| crystal | space group | functional | unit cell volume [Å³] | number of formula units Z |
|---|---|---|---|---|
| CuMgPdPt | I4/mmm, #139 | r²SCAN | 228.6 | 4 |